First-principles data

r2SCAN predicts that MnPS in Pmn21 has a volume of 17.4 Å³/atom.

r2SCAN gives SrNiF4 in Cmc21 a volume of 13.3 Å³/atom.

vdW-DF3-opt2 gives HfPt2Cu in I4/mmm a volume of 15.4 Å³/atom.

PET-OMat-S (machine-learned potential) gives CrZrCN in R3m (remark: not the ground state) a volume of 10.8 Å³/atom.

r2SCAN gives BiSbTe2Se2 in Cm (at 1.5 GPa) a volume of 29.7 Å³/atom.

r2SCAN gives La2Pd3AuGa4 in P-4m2 a volume of 19.9 Å³/atom.

r2SCAN gives Sr3Au4Zn2 in C2/m a volume of 24.5 Å³/atom.

r2SCAN gives V5Ir in Cmmm a volume of 13.2 Å³/atom.

PET-OMAD-S (machine-learned potential) predicts that Zn2ZrGe2 in Cmcm has a volume of 16.1 Å³/atom.

PBEsol gives Ti3Au3Zn3Al2Ga in P-1 (ordered P-1 structure with 67% unlike-atom pairs) a volume of 15.3 Å³/atom.

r2SCAN gives Y2PtSn4 in Amm2 a volume of 25.1 Å³/atom.

r2SCAN predicts that BaAg2Al3 in P6/mmm has a volume of 21.6 Å³/atom.

r2SCAN gives NbMo5 in P4/mmm a volume of 16.0 Å³/atom.

r2SCAN+rVV10 predicts that Ba2CuO3 in Immm has a volume of 16.8 Å³/atom.

r2SCAN predicts that CaAl3 in P63/mmc has a volume of 20.3 Å³/atom.

r2SCAN gives LaMn5Ge3 in Cmcm a volume of 18.0 Å³/atom.